PBEsol run on Ir3Ge [I4/mcm], Ru substituting for Ir (12-fold site), 4.17% Ru finished: density of states within about 0.4 eV of the Fermi level = 0.689 states/eV per atom
Boltzmann equation in PET-MAD, on a structure that the potential relaxed and DFT didn't run on Y2GeO5 [Pnma, orthorhombic], temperature: 300 finished: mean lattice thermal conductivity at 300 K by the Boltzmann equation in a learned potential = 7.53 W/(m K), lattice thermal conductivity in its best direction at 300 K by the Boltzmann equation in a learned potential = 10.71 W/(m K), lattice thermal conductivity in its worst direction at 300 K by the Boltzmann equation in a learned potential = 5.74 W/(m K), ratio of the best direction's lattice thermal conductivity to the worst's at 300 K by the Boltzmann equation in a learned potential = 1.86, mean lattice thermal conductivity with one isotope of each element at 300 K by the Boltzmann equation in a learned potential = 7.55 W/(m K), mean width of the phonons, as a share of their frequency, at 300 K by the Boltzmann equation in a learned potential = 2.08 %